DFT results

Compound & Symmetry & Case & Functional & Remark & Result \\
\hline
calcium ferrite (CaFe2O4) & - & at a temperature of 600 K & r2SCAN+U & - & median mean free path Λ of thermal energy carriers 10 nm; median heat-carrier speed 3.9 km/s; median phonon lifetime (heat-carrying modes) 2.3 ps \\
vanadium monosulfide & Pnma, no. 62 & (001) biaxial strain, ε∥ = +1%, ε⊥ = 0 & PBEsol & - & lowest optical phonon frequency at Γ (imaginary shown as negative) 119.6 cm^-1 \\
Sn(AsO4)F & Pnma & - & r2SCAN + SOC & - & valence-band spin splitting Δv 0.00 meV; k-linear spin-splitting coefficient of the valence band 0.00 eV Å; conduction-band spin splitting 0.00 meV; linear spin-splitting coefficient of the conduction band 0.00 eV Å \\
LaPdGa & P-62m & - & optB88-vdW & doubtful: it includes the strain energy of another functional's geometry & formation energy from the elements -0.83 eV atom⁻¹ \\
SrSnO3 & Cmcm & Sn vacancy & r2SCAN with HSE06 band edges & - & double donor level (+2/+1) above Ev 1.22 eV; double donor level (+2/+1) below Ec 2.91 eV; donor level (+1/0) above Ev 1.36 eV; donor level (+1/0) below Ec 2.77 eV; acceptor level (0/-1) above Ev 1.90 eV; acceptor level (0/-1) below Ec 2.23 eV \\
Tl(0001) on WSi2(101) (molybdenum disilicide structure) & - & - & r2SCAN+rVV10 & - & work of interfacial separation per unit area 1.41 J/m²; work of adhesion (limited to the metal's work of cohesion) 0.94 J/m²; contact angle 0 deg; metal–substrate distance 2.32 Å \\
tungsten digermanide & I4/mmm, no. 139 & point defect Zr_W, 1-in-9 replacement & PBEsol & - & near-Fermi-level density of states (DOS, window half-width ≈ 0.4 eV) 0.299 states/eV per atom \\
chalcopyrite BeGeP2 & - & - & r2SCAN + SOC & The undoped crystal's own electrons and holes change the coefficient by 10 μV/K or more up to 10¹⁸ per cm³ at 900 K, and the second set's often at heavier doping and lower temperature too. Those values hang on the gap, and on giving electrons and holes the same relaxation time. r2SCAN usually makes a gap too narrow. HSE06 gives these bands a gap of 1.58 eV & intrinsic S at 600 K 77 μV/K; intrinsic S at 900 K 90 μV/K \\
Ta2WIr & Fm-3m & - & AM05 & - & lowest optical phonon frequency at Γ (imaginary shown as negative) 141.3 cm^-1 \\
ScHf3Co4 & Pmmm, no. 47 & - & r2SCAN & - & elastic constant C44 86.6 GPa; elastic constant C55 80.1 GPa; elastic constant C66 79.5 GPa \\
C4H2N2O4 & P212121, no. 19 & - & r2SCAN+rVV10 & - & average QTAIM charge of C 1.57 e; average QTAIM charge of H 0.52 e; average QTAIM charge of O -1.17 e; average QTAIM charge of N -1.30 e \\
NbMnCoRu & F-43m, no. 216 & - & r2SCAN & - & absorptive part of the interband relative permittivity at 3 eV 31; absorptive part of the interband relative permittivity at 5 eV 12 \\